With r2SCAN+rVV10, we obtain for C10H9Cl2N3O5 in #2 a C 2p electron count per atom (filled states) of 2.3, a VBM-referenced center of mass of the occupied C 2p partial DOS of -6.09 eV, a H 1s electron count per atom (filled states) of 0.5, a VBM-referenced center of mass of the occupied H 1s partial DOS of -7.44 eV, an O 2p electron count per atom (filled states) of 4.7 and a VBM-referenced center of mass of the occupied O 2p partial DOS of -4.30 eV.
Calculations on La2GeI2 in #164 with r2SCAN and r2SCAN+rVV10 yield a static k value of 25.7.